Simulation summary

crystal & space group & system & theory & result \\
\hline
CsTlNbBr6 & C2/c & - & r²SCAN+rVV10 & energy above hull (E_hull) 98 meV per atom; crystal binding energy relative to isolated atoms 3.31 eV per atom; crystallographic density Dx 4.50 g/cc; formation energy E_f calculated with spin–orbit coupling (SOC) -1.197 eV per atom \\
Cu₂MgSe₂ & Pnnm & - & r²SCAN & stiffness coefficient c11 122 GPa; stiffness coefficient c12 48.1 GPa; stiffness coefficient c13 41.2 GPa; stiffness coefficient c22 150 GPa; stiffness coefficient c23 69.8 GPa; stiffness coefficient c33 115 GPa \\
Mg₄NiIr & P4/mmm & - & r²SCAN & reflectance at a wavelength of 450 nm 52 %; reflectance at a wavelength of 550 nm 50 %; reflectance at a wavelength of 633 nm 53 %; reflectance at a wavelength of 650 nm 54 % \\
MgSn₂O₃ & Pnma & Hᵢ center & HSE & (+/−) thermodynamic transition level above the valence band edge 1.12 eV; (+/−) thermodynamic transition level below the conduction band edge 0.51 eV \\